compound  symmetry  method  result
cementite (Fe₃C)  Pnma  r2SCAN  unit cell volume (16 atoms) 154.4 Å³
K₄BN₂Cl  Cmmm  r2SCAN  unit cell volume 361.9 Å³; number of formula units Z 2
ZnIn2S4  P63mc  PET-OMAD-S+D3(BJ) (machine-learned potential)  unit cell volume 303.7 Å³; number of formula units Z 2
Au₃EuBe₇  R3̄c  PBE+U  unit cell volume (hexagonal axes) 959.0 Å³; number of atoms in the cell 66
α-Zr₂N₂S  -  HSE06  unit cell volume (Z = 1) 72.08 Å³; volume per atom 14.42 Å³
Nb₇TiN₈  P2/m  LDA  unit cell volume 164.2 Å³; number of atoms in the cell 16
Tl₃SbS₃  R3m  PBE  unit cell volume (hexagonal axes, 21 atoms) 631.7 Å³
VMo2CrO6  R3  rMS-RPBEl  unit cell volume (hexagonal axes) 298.8 Å³; number of atoms in the cell 30
B20 RuGe  P213  SevenNet-0 (machine-learned potential)  unit cell volume 117.5 Å³; number of formula units Z 4; volume per atom 14.69 Å³
AuRh  P-6m2  r2SCAN+rVV10  unit cell volume 31.41 Å³; number of atoms in the cell 2
K3LaSb2  P21/m  r2SCAN  unit cell volume (12 atoms) 471.1 Å³; volume per atom 39.26 Å³
AgNaGeS₃  Cc  r2SCAN  unit cell volume (24 atoms) 571.7 Å³
Ta2Co3Ag  R-3m  MACE-MPA-0 (machine-learned potential)  unit cell volume (hexagonal axes) 250.9 Å³; number of formula units Z 3; volume per atom 13.94 Å³
Hf₂MgCaP₄  P4/mmm  LDA  unit cell volume (Z = 1) 145.9 Å³
Au₄Mo  I4/m  MACE-MPA-0 (machine-learned potential)  unit cell volume (Z = 2) 173.9 Å³
NbLi₃S₂Se₂  Cmm2  SOGGA  unit cell volume (Z = 2) 448.8 Å³; volume per atom 28.05 Å³